DFT-PBEsol run on Pd₇Sn₄Pb₄ (Pm) finished: unit cell volume (Z = 1) = 310.0 Å³
PET-OMat-S (machine-learned potential) run on AlGaSb2 (P-4m2) finished: unit cell volume = 120.6 Å³, number of formula units Z = 1, volume per atom = 30.14 Å³
DFT (r2SCAN) run on Mg₉InBi₂ (P4/mmm) finished: conventional cell volume = 279.2 Å³, number of formula units Z = 1
SevenNet-l3i5 (machine-learned potential) run on DyAgAu4 (I-4m2) finished: cell volume = 243.2 Å³, number of formula units Z = 2